Calculated properties

Crystal; Symmetry; Case; Functional; Remark; Result
AgGe2As3; Imm2; -; DFT (r2SCAN); -; calculated band gap 0.00 eV
orthorhombic Mg4Al; Immm, No. 71; -; DFT (r2SCAN); -; volume 21.1 Å³ per atom
VNb2W3; P4/mmm; -; DFT (r2SCAN); -; "lattice constant a 3.180 Å; lattice constant c 9.512 Å; density 13.61 g/cm³; mean distance to the nearest neighbour 2.737 Å"
monoclinic GaAl2Sb3; Cc, No. 9; Sb vacancy, site 4a at 0.12 0.08 0.37, in the growth that favours it most; r2SCAN+rVV10 with HSE06 band edges; further charges may be stable; formation energy with Fermi level in mid gap 2.61 eV